| compound | symmetry | case | functional | result |
|---|---|---|---|---|
| PtCuCaSi₂ | I-4m2 | - | DFT-PBEsol | minimum optical phonon frequency ω_min at the Γ point (imaginary modes negative) 95.52 cm-1 |
| C₁₀H₈AgClN₂ | C2/c | free holes | HSE06 with spin–orbit coupling | peak relaxation-time-normalized power factor at 300 K 19 ×10¹⁰ W/(m K² s); peak relaxation-time-normalized power factor at 600 K 27 ×10¹⁰ W/(m K² s); peak relaxation-time-normalized power factor at 900 K 31 ×10¹⁰ W/(m K² s) |